When Tc2CaBa2N6 (space group C2/m, #12) is calculated with r2SCAN shifted to the HSE06 gap, the photon energy hν at the 1 per micron onset of direct absorption is 2.89 eV, the calculated offset of the absorption onset above the band gap is 0.21 eV, the photon energy hν at the 10 per micron onset of direct absorption is 3.50 eV, the optical absorption coefficient for vertical transitions at a wavelength of 589 nm is 0.00 per μm and the ideal PCE at 0.5 μm absorber thickness (direct transitions only) is 5.4 %. When HgSnPb3S5 (space group R3m, #160) is calculated with DFT (LDA), the formation energy from the elements is -0.69 eV atom⁻¹. We ran DFT (r2SCAN) on the (112) surface of gamma''-NbNi3 (space group I4/mmm) (ending in NbNi3 over NbNi3) and found that its work function φ is 4.80 eV. When In4ZnAg (space group P4/mmm, #123) is calculated with DFT (r2SCAN), the imaginary part of the dielectric constant due to interband transitions at 0.5 eV is 85, the imaginary part of the dielectric constant due to interband transitions at 0.75 eV is 40, the imaginary part of the dielectric constant due to interband transitions at 1 eV is 32, the imaginary part of the dielectric constant due to interband transitions at 1.25 eV is 47, the imaginary part of the dielectric constant due to interband transitions at 1.5 eV is 63 and the imaginary part of the dielectric constant due to interband transitions at 2 eV is 18. When a film of Cmcm Hf3AlN(001) on P6_3/mmc Ru(10-10) is calculated with r2SCAN+rVV10, the work of separation is 5.05 J/m^2, the d_min (film–substrate) is 2.45 Å and the contact potential Vc is -0.786 eV. When mobile holes (h⁺) in MgSrBaAs2 (space group Cmc2_1, #36) is calculated with r2SCAN + spin-orbit coupling, the peak thermoelectric power factor per relaxation time at 300 K is 6.2 ×10¹⁰ W/(m K² s), the peak thermoelectric power factor per relaxation time at 600 K is 17 ×10¹⁰ W/(m K² s) and the peak thermoelectric power factor per relaxation time at 900 K is 27 ×10¹⁰ W/(m K² s). We ran hybrid DFT (HSE06) on AgIr3La2Ge4 (space group P-4m2, #115) and found that its calculated band-gap energy is 0.00 eV. We ran r2SCAN+rVV10 on Bi2ZnK4 (space group C222_1, #20) and found that its hull distance is 0.0 meV/atom, its E_coh is 1.96 eV atom⁻¹, its crystal density is 3.81 g cm⁻³ and its ΔEf with SOC is -0.460 eV atom⁻¹.